Calculated properties

r2SCAN shifted to the HSE06 gap predicts that BaF6MgSr (P-31c, trigonal) has a real part of the refractive index at 589 nm with the electric field perpendicular to c of 1.43 and a refractive index along the c axis at 589 nm of 1.41. r2SCAN+rVV10 gives Br2ILi2Na (Cmc21, orthorhombic) an energy above hull (E_hull) of 42 meV atom⁻¹, an E_coh per atom of 3.07 eV/atom, a D_calc of 3.08 g/cm^3 and a ΔH_f (incl. SOC) of -1.599 eV/atom.